Computed values

AgCuSe3Si (#4) by r2SCAN → m_e* 0.13 m0
TlVCl3 (P63/mmc) by r2SCAN+U+rVV10 → m_e* 1.40 m0
BrH2LuO2 (#11) by r2SCAN+rVV10 → m_e* 1.10 m0
CsNCl (P21/c) by r2SCAN+rVV10 → m_e* 14.00 m0